First-principles data

Formula  Symmetry  Method  Result
HgIn2S4  Fd-3m  r2SCAN shifted to the HSE06 gap  refractive index n (λ → ∞) 2.67; high-frequency dielectric constant ε∞ 7.15; index of refraction at 589 nm 2.97; threshold energy for direct absorption of 1 per micrometer 1.71 eV; calculated blueshift of the absorption onset from the bandgap 0.29 eV; threshold energy for direct absorption of 10 per micrometer 2.67 eV
monoclinic SrNF  C2/m, monoclinic  r2SCAN shifted to the HSE06 gap  refractive index n (λ → ∞) 2.07; high-frequency dielectric constant ε∞ 4.31; index of refraction at 589 nm 2.64; long-wavelength birefringence 0.775; birefringence Δn at 589 nm 1.699; threshold energy for direct absorption of 1 per micrometer 2.35 eV
hexagonal KZnSeF  P63mc, hexagonal  r2SCAN shifted to the HSE06 gap  refractive index n (λ → ∞) 1.95; high-frequency dielectric constant ε∞ 3.80; index of refraction at 589 nm 2.03; long-wavelength birefringence 0.290; birefringence Δn at 589 nm 0.364; reciprocal dispersive power 14
monoclinic CsRbSiTe2Se  C2/m, monoclinic  r2SCAN+rVV10 shifted to the HSE06 gap  refractive index n (λ → ∞) 2.13; high-frequency dielectric constant ε∞ 4.53; index of refraction at 589 nm 2.26; long-wavelength birefringence 0.209; birefringence Δn at 589 nm 0.293; threshold energy for direct absorption of 1 per micrometer 2.77 eV
rhombohedral Na2TlHoBr6  R3, rhombohedral  r2SCAN+rVV10 shifted to the HSE06 gap  refractive index n (λ → ∞) 1.85; high-frequency dielectric constant ε∞ 3.43; index of refraction at 589 nm 1.90; long-wavelength birefringence 0.011; birefringence Δn at 589 nm 0.012; reciprocal dispersive power 24
monoclinic K3NaPt2O6  C2/m, monoclinic  r2SCAN shifted to the HSE06 gap  refractive index n (λ → ∞) 2.17; high-frequency dielectric constant ε∞ 4.71; index of refraction at 589 nm 2.27; long-wavelength birefringence 0.233; birefringence Δn at 589 nm 0.285; reciprocal dispersive power 14
trigonal KMgAlBr6  P-31c, trigonal  r2SCAN+rVV10 shifted to the HSE06 gap  refractive index n (λ → ∞) 1.78; high-frequency dielectric constant ε∞ 3.16; index of refraction at 589 nm 1.81; long-wavelength birefringence 0.019; birefringence Δn at 589 nm 0.022; reciprocal dispersive power 35
Rb2LiNiF6  I4/mmm  r2SCAN+U shifted to the HSE06 gap  refractive index n (λ → ∞) 1.57; high-frequency dielectric constant ε∞ 2.46; index of refraction at 589 nm 1.60; long-wavelength birefringence 0.097; birefringence Δn at 589 nm 0.112; reciprocal dispersive power 23
triclinic MnNb4O12  P1, triclinic  r2SCAN+U shifted to the HSE06 gap  refractive index n (λ → ∞) 2.27; high-frequency dielectric constant ε∞ 5.16; index of refraction at 589 nm 2.36; long-wavelength birefringence 0.043; birefringence Δn at 589 nm 0.050; reciprocal dispersive power 19
orthorhombic In2VO5  Pna21, orthorhombic  r2SCAN+U shifted to the HSE06 gap  refractive index n (λ → ∞) 2.18; high-frequency dielectric constant ε∞ 4.75; index of refraction at 589 nm 2.29; long-wavelength birefringence 0.184; birefringence Δn at 589 nm 0.267; threshold energy for direct absorption of 1 per micrometer 2.62 eV
Sr2EuRuO6  P21/c  r2SCAN shifted to the HSE06 gap  refractive index n (λ → ∞) 2.26; high-frequency dielectric constant ε∞ 5.12; index of refraction at 589 nm 2.45; long-wavelength birefringence 0.045; birefringence Δn at 589 nm 0.109; threshold energy for direct absorption of 1 per micrometer 2.52 eV
monoclinic Na2CaZrSe4  P2/m, monoclinic  r2SCAN+rVV10 shifted to the HSE06 gap  refractive index n (λ → ∞) 2.55; high-frequency dielectric constant ε∞ 6.48; index of refraction at 589 nm 2.82; long-wavelength birefringence 0.235; birefringence Δn at 589 nm 0.373; threshold energy for direct absorption of 1 per micrometer 1.62 eV
triclinic Cs2Fe(SO4)2·2H2O  P-1, triclinic  r2SCAN+U shifted to the HSE06 gap  refractive index n (λ → ∞) 1.59; high-frequency dielectric constant ε∞ 2.53; index of refraction at 589 nm 1.60; long-wavelength birefringence 0.025; birefringence Δn at 589 nm 0.027; reciprocal dispersive power 67
C7H8Cl3N  P21/c  r2SCAN+rVV10 shifted to the HSE06 gap  refractive index n (λ → ∞) 1.79; high-frequency dielectric constant ε∞ 3.19; index of refraction at 589 nm 1.83; long-wavelength birefringence 0.154; birefringence Δn at 589 nm 0.173; reciprocal dispersive power 23
sulvanite-type copper tantalum selenide  -  r2SCAN shifted to the HSE06 gap  refractive index n (λ → ∞) 2.61; high-frequency dielectric constant ε∞ 6.81; index of refraction at 589 nm 2.83; threshold energy for direct absorption of 1 per micrometer 3.03 eV; calculated blueshift of the absorption onset from the bandgap 0.56 eV; threshold energy for direct absorption of 10 per micrometer 3.25 eV
K2Li2GeO4  P-1  r2SCAN shifted to the HSE06 gap  refractive index n (λ → ∞) 1.62; high-frequency dielectric constant ε∞ 2.63; index of refraction at 589 nm 1.64; long-wavelength birefringence 0.032; birefringence Δn at 589 nm 0.034; reciprocal dispersive power 50
monoclinic LiPuBr6  C2/m, monoclinic  r2SCAN+rVV10 shifted to the HSE06 gap  refractive index n (λ → ∞) 2.29; high-frequency dielectric constant ε∞ 5.23; index of refraction at 589 nm 2.20; long-wavelength birefringence 0.117; birefringence Δn at 589 nm 0.401; threshold energy for direct absorption of 1 per micrometer 1.48 eV
monoclinic Ag2Cr2SbS6  C2/m, monoclinic  r2SCAN shifted to the HSE06 gap  refractive index n (λ → ∞) 2.89; high-frequency dielectric constant ε∞ 8.38; index of refraction at 589 nm 3.80; long-wavelength birefringence 0.228; birefringence Δn at 589 nm 1.417; threshold energy for direct absorption of 1 per micrometer 1.05 eV
triclinic Cs2Li2SiS4  P-1, triclinic  r2SCAN+rVV10 shifted to the HSE06 gap  refractive index n (λ → ∞) 1.95; high-frequency dielectric constant ε∞ 3.79; index of refraction at 589 nm 2.00; long-wavelength birefringence 0.023; birefringence Δn at 589 nm 0.028; reciprocal dispersive power 25
tetragonal CsKSnF4  I4mm, tetragonal  r2SCAN+rVV10 shifted to the HSE06 gap  refractive index n (λ → ∞) 1.60; high-frequency dielectric constant ε∞ 2.57; index of refraction at 589 nm 1.63; long-wavelength birefringence 0.055; birefringence Δn at 589 nm 0.068; reciprocal dispersive power 26
monoclinic TaTe2Cl2  C2/m, monoclinic  r2SCAN+rVV10 shifted to the HSE06 gap  refractive index n (λ → ∞) 3.23; high-frequency dielectric constant ε∞ 10.5; index of refraction at 589 nm 3.33; long-wavelength birefringence 0.955; birefringence Δn at 589 nm 0.900; threshold energy for direct absorption of 1 per micrometer 0.61 eV
monoclinic KWCl6 (potassium hexachlorotungstate(V))  C2/c, monoclinic  r2SCAN+U+rVV10 shifted to the HSE06 gap  refractive index n (λ → ∞) 2.05; high-frequency dielectric constant ε∞ 4.21; index of refraction at 589 nm 2.32; long-wavelength birefringence 0.134; birefringence Δn at 589 nm 0.262; threshold energy for direct absorption of 1 per micrometer 2.22 eV
monoclinic Sr2PaCl8  C2/m, monoclinic  r2SCAN+rVV10 shifted to the HSE06 gap  refractive index n (λ → ∞) 1.69; high-frequency dielectric constant ε∞ 2.87; index of refraction at 589 nm 1.71; long-wavelength birefringence 0.044; birefringence Δn at 589 nm 0.048; reciprocal dispersive power 48
ScTaPd2Sn2  Pmn21  r2SCAN shifted to the HSE06 gap  refractive index n (λ → ∞) 4.34; high-frequency dielectric constant ε∞ 18.8; index of refraction at 589 nm 5.53; long-wavelength birefringence 0.034; birefringence Δn at 589 nm 0.176; threshold energy for direct absorption of 1 per micrometer 1.27 eV